Simulation summary

RhNbP [Pnma, #62] was studied in PBEsol with the coupling to phonons, where its electronic specific heat coefficient γ equals 8.96 mJ/(mol K²).